DFT results

- Pd5MnSc6 (space group Immm, orthorhombic): r2SCAN meta-GGA maximum spin moment within an atomic sphere 4.07 Bohr magnetons